At the DFT (r2SCAN) level, tetragonal AsCr3N (space group I4/mcm, #140) shows a total spin moment of 1.07 μB per formula unit.

According to DFT (r2SCAN), ThCr2Si2-type LaCo2P2 (space group I4/mmm) (remark: the magnetic order is undecided) has a total spin moment of 0.00 μB per formula unit.

According to DFT (r2SCAN), tetragonal AlFe2Ge2 (space group P-4c2, #116) has a total spin moment of 0.4 μB per formula unit.

At the DFT (r2SCAN) level, cubic Ca6Mg7Pt16 (space group Fm-3m, #225) shows a total spin moment of 0.00 μB per formula unit.

At the DFT (r2SCAN) level, rhombohedral CsO5Sc3 (space group R32, #155) shows a total spin moment of 0.00 μB per formula unit.

At the DFT (PBEsol) level, ThCr2Si2-type BaCo2As2 (space group I4/mmm) (remark: other calculations of this phase find no net moment) shows a total spin moment of 0.68 μB per formula unit.

At the DFT (r2SCAN) level, orthorhombic IrO4V (space group Cmmm, #65) shows a total spin moment of 0.68 μB per formula unit.

At the PBE0 level, orthorhombic Bi2O5Si (space group Cmc21, #36) shows a total spin moment of 0.00 μB per formula unit.

According to r2SCAN+rVV10, trigonal BiCuInSe4 (space group P3m1, #156) has a total spin moment of 0.00 μB per formula unit.

According to DFT (r2SCAN), Y2CoC (space group Immm) has a total spin moment of 0.00 μB per formula unit.

According to PBE+U, trigonal Mn2Na14O9 (space group P-3, #147) has a total spin moment of 10.0 μB per formula unit.

According to hybrid DFT (HSE06), AuCu3-type Pd3Y has a total spin moment of 0.29 μB per formula unit.

According to r2SCAN+rVV10, KNa3Cl4 (space group Pm-3m) has a total spin moment of 0.00 μB per formula unit.

According to WC, cubic Co4PtTi (space group F-43m, #216) (remark: doubtful) has a total spin moment of 5.52 μB per formula unit.

At the r2SCAN+rVV10 level, wulfenite (PbMoO4) (space group I41/a) shows a total spin moment of 0.00 μB per formula unit.

At the hybrid DFT (HSE06) level, W2Ti3C5 (space group P-6m2) (remark: another spin order may be lower) shows a total spin moment of 0.51 μB per formula unit.

According to r2SCAN+rVV10, Ru2Se3S (space group P21) has a total spin moment of 0.00 μB per formula unit.

According to DFT (r2SCAN), FeCoB2 (space group Pmn21) has a total spin moment of 1.26 μB per formula unit.

According to DFT (r2SCAN), triclinic Ag32F40Li7Tl (space group P1, #1) has a total spin moment of 0.00 μB per formula unit.

According to r2SCAN+rVV10, orthorhombic Br2Cl2CuRb2 (space group Cmce, #64) (remark: the magnetic order is undecided) has a total spin moment of 0.00 μB per formula unit.

At the DFT (LDA) level, hexagonal MnO (space group P63mc, #186) (remark: other calculations of this phase find no net moment) shows a total spin moment of 4.95 μB per formula unit.

At the DFT (LDA) level, FeB-type MnB (space group Pnma) shows a total spin moment of 1.57 μB per formula unit.

At the DFT (r2SCAN) level, trigonal As2HfLi2 (space group P-3m1, #164) shows a total spin moment of 0.00 μB per formula unit.

According to DFT (r2SCAN), tetragonal Al2Pd9V (space group P4/mmm, #123) has a total spin moment of 0.00 μB per formula unit.

According to rSCAN, L12 MnZn3 (space group Pm-3m) (remark: not the ground state) has a total spin moment of 3.19 μB per formula unit.

According to DFT (r2SCAN), Li3Ti3Ta5Co8Si8 (space group R3m) has a total spin moment of 0.00 μB per formula unit.

According to DFT (r2SCAN), orthorhombic FeY6 (space group Pnma, #62) has a total spin moment of 0.00 μB per formula unit.

According to r2SCAN+rVV10, monoclinic BrCl2IPd2 (space group Pc, #7) has a total spin moment of 0.00 μB per formula unit.

At the DFT (r2SCAN) level, LaRuOsSi2 (space group P4/nmm) shows a total spin moment of 0.00 μB per formula unit.

At the r2SCAN+U+rVV10 level, cubic Co2O4Zn (space group Fd-3m, #227) shows a total spin moment of 0.00 μB per formula unit.

According to DFT (PBE), cubic Os3ReTa4 (space group Im-3m, #229) has a total spin moment of 0.00 μB per formula unit.

At the DFT (PBE) level, rhombohedral Mn2P2S3Se3 (space group R3, #146) shows a total spin moment of 0.00 μB per formula unit.